Bi2 Ga1 In1 (space group P$\bar{4}$m2, tetragonal) by LDA → volume of the unit cell (4 atoms) 133.4 Å³
NdNi4B (space group P6/mmm) by GGA-PBE → volume of the conventional unit cell (Z = 2) 155.6 Å³, volume per atom 12.97 Å³
V4O5 (space group I4/m) by PET-OMat-S (machine-learned potential) → cell volume V 199.2 Å³, number of formula units Z 2
La3 Lu1 O6 (space group Cm, monoclinic) by MACE-MPA-0 (machine-learned potential) → unit-cell volume 316.4 Å³, number of atoms in the cell 20